1. β-Si3N4 (P63/m), interstitial Cr: DFT-HSE06 (remark: further charges may be stable) zero-phonon energy for electron capture at a centre of charge +2 3.90 eV, mean phonon energy of the q → q − 1 electron-capture transition with q = +2 78 meV, luminescence peak if a centre of charge +2 captures an electron radiatively 3.06 eV
2. monoclinic TiFrTe$_2$ (C2/c): r²SCAN+rVV10 energy above the convex hull 0.0 meV per atom, crystallographic density D$_x$ 5.20 g/cm³, formation energy per atom including spin-orbit coupling -1.056 eV atom⁻¹
3. orthorhombic Ni$_5$Y$_3$Si (Imma): DFT-r2SCAN principal EFG component V$_{zz}$ at the Si site -0.77 ×10²¹ V/m², asymmetry parameter η of the Si EFG tensor 0.70
4. cubic NbB$_{12}$ (Fm$\bar{3}$m): DFT-PBEsol bulk modulus 245 GPa
5. orthorhombic Ca$_5$Sr$_6$Ba (Immm): DFT-r2SCAN principal EFG component V$_{zz}$ at the Ba site -1.72 ×10²¹ V/m², asymmetry parameter η of the Ba EFG tensor 0.66, modulus of the barium nuclear quadrupole coupling e²Qq/h 9.80 MHz, highest nuclear quadrupole resonance frequency of barium 5.25 MHz
6. orthorhombic MgB$_2$C$_2$ (Cmce): r²SCAN+SOC (remark: The undoped crystal's own electrons and holes change the coefficient by 10 μV/K or more up to 10¹⁸ per cm³ at 900 K, and the second set's often at heavier doping and lower temperature too. Those values hang on the gap, and on giving electrons and holes the same relaxation time. r2SCAN usually makes a gap too narrow. HSE06 gives these bands a gap of 1.85 eV) intrinsic thermopower at 600 K -37 uV/K, intrinsic thermopower at 900 K -5 uV/K
7. orthorhombic Al$_4$As$_2$S$_3$ (Pca2$_1$): DFT-r2SCAN net magnetic moment μ 0.00 μB per atom
8. film of Co(0001) on AlN(11$\bar{2}$0): r²SCAN+rVV10 (remark: this method failed its lab check) ideal work of separation (W$_{sep}$) 2.18 J m⁻², min(W$_{sep}$, 2γ_metal) 2.18 J m⁻², equilibrium contact angle 98 degrees
9. cubic Co$_4$MgSc (F$\bar{4}$3m): DFT-r2SCAN net magnetic moment μ 0.94 μB per atom
10. Ba2Bi2O5 (P21/c): DFT-r2SCAN modulus of rigidity 25.0 GPa, elastic modulus (E) 64.1 GPa, Poisson's ratio σ 0.28, crystallographic density D$_x$ 7.56 g/cm³, bulk modulus (K) 43.3 GPa, A^U 1.6
11. monoclinic C$_5$H$_{12}$ClNO (P2$_1$/c): r²SCAN+rVV10 formation energy from the elements -0.32 eV atom⁻¹
12. orthorhombic TiZn$_2$O$_4$ (Imma), (110) face, outermost layer a half layer of Zn, subsurface ZnTiO$_4$: DFT-r2SCAN displacement of surface zinc atoms away from the middle of the slab -0.74 Å
13. tetragonal InCo$_2$Nb$_2$Sb (I$\bar{4}$2d): DFT-r2SCAN maximum longitudinal piezoelectric stress coefficient 1.76 C/m2, maximum longitudinal piezoelectric strain coefficient 12.8 pC/N, maximum shear piezoelectric response d$_{shear}$ 22.3 pC/N, hydrostatic charge coefficient d$_h$ (absolute value) 0.0 pC/N, maximum longitudinal piezoelectric voltage coefficient 37.0 mV m/N, highest thickness coupling coefficient k_t² 3.7 %
14. SrCaAgGa (F-43m): DFT-r2SCAN spectral position of the reflectivity minimum 630 nm, reflectivity at the bottom of the spectral dip 42 %
15. orthorhombic SnAg$_3$, 119Sn Mössbauer effect: DFT-r2SCAN isomer shift at Sn nuclei (CaSnO$_3$ or SnO$_2$ standard) 2.12 mm/s, QS(Sn) -0.08 mm/s, principal EFG component V$_{zz}$ at the Sn site 0.99 ×10²¹ V/m², asymmetry parameter η of the Sn EFG tensor 0.28
16. tetragonal Al$_3$Rh$_2$Co (P4/mmm): DFT-r2SCAN single-crystal elastic constant C11 342 GPa, single-crystal elastic constant C12 138 GPa, single-crystal elastic constant C13 131 GPa, single-crystal elastic constant C33 355 GPa, single-crystal elastic constant C44 133 GPa, single-crystal elastic constant C66 133 GPa